Ga2 Se2 Te1 in No. 8 was studied in r2SCAN (remark: doubtful: it includes the strain energy of another functional's geometry), where its mixing energy relative to Ga2Se3 and Ga2Te3 in the C2/m structure equals 17.28 meV atom⁻¹.